Computed values

[EAM (force field)] TiPt in P213, No. 198: cell volume V (Z = 4) = 133.0 Å³
[HSE06] InCuSiS4 in I-4, No. 82: unit cell volume = 310.1 Å³, number of formula units Z = 2, volume per atom = 22.15 Å³
[PBE+D3(BJ)] Mo2W2S7Se in P3m1, No. 156: volume of the unit cell (12 atoms) = 211.6 Å³, volume per atom = 17.63 Å³
[r2SCAN+D3(BJ)] RhAsS in P213: volume of the conventional unit cell = 193.1 Å³, number of formula units Z = 4
[r2SCAN] RbClF in I4/mmm, No. 139: unit cell volume = 295.8 Å³, number of atoms in the cell = 12
[PBE] PbHgPt in Imma, No. 74: unit cell volume = 279.7 Å³, number of atoms in the cell = 12, volume per atom = 23.31 Å³
[AM05+SOC] B2 RuTa: unit-cell volume = 30.79 Å³, number of formula units Z = 1, volume per atom = 15.39 Å³
[MACE-MPA-0 (machine-learned potential)] WNbTiN3 in P-6, No. 174: volume of the unit cell = 60.71 Å³, number of atoms in the cell = 6
[PBE] AlGa2As3 in C2221, No. 20: volume of the conventional unit cell = 568.4 Å³, number of atoms in the cell = 24, volume per atom = 23.68 Å³
[PBE+D3(BJ)] In4TeSe2S in P3m1, No. 156: unit cell volume = 240.6 Å³, number of formula units Z = 1
[PET-MAD-S 1.6 (machine-learned potential)] RbCsS in F-43m: unit-cell volume (Z = 4) = 507.5 Å³
[r2SCAN+rVV10] AgCuBa2 in R3m, No. 160: volume of the conventional unit cell (hexagonal axes, 12 atoms) = 454.7 Å³
[PBEsol] ZrTaTi2Si4 in Pmmm: conventional cell volume = 122.5 Å³, number of atoms in the cell = 8
[PET-MAD-S 1.6 (machine-learned potential)] vacancy-ordered double perovskite cesium tellurium bromide: unit cell volume = 1348 Å³, number of formula units Z = 4
[r2SCAN] LiF2 in P-1, No. 2: conventional cell volume = 66.94 Å³, number of atoms in the cell = 6, volume per atom = 11.16 Å³
[PBEsol] AlNiLa2O6 in P4/mmm, No. 123: unit cell volume = 108.1 Å³, number of atoms in the cell = 10